{"compound": "Sb14Te3", "space_group": "P-3m1", "method": "r²SCAN+D4", "net magnetic moment [μB/formula unit]": 0.00}
{"compound": "At1 Cu1", "space_group": "#216", "method": "r²SCAN+rVV10", "net magnetic moment [μB/formula unit]": 0.00}
{"compound": "C6 Hf5 O2 W2", "space_group": "#166", "method": "r2SCAN", "net magnetic moment [μB/formula unit]": 0.00}
{"compound": "Ag2 F6 Fe1", "space_group": "#12", "method": "r²SCAN+U", "net magnetic moment [μB/formula unit]": 4.00}
{"compound": "Fe2 Ga3", "space_group": "#164", "method": "PBEsol", "remark": "other calculations of this phase find no net moment", "net magnetic moment [μB/formula unit]": 3.67}
{"compound": "Na2 O2 Pt1", "space_group": "#71", "method": "r²SCAN+rVV10", "net magnetic moment [μB/formula unit]": 0.00}
{"compound": "Ba1 Mo2 O8 Rb2", "space_group": "#166", "method": "r²SCAN+rVV10", "net magnetic moment [μB/formula unit]": 0.00}
{"compound": "Co3 Cu1 Te6", "space_group": "#162", "method": "r²SCAN+rVV10", "net magnetic moment [μB/formula unit]": 0.00}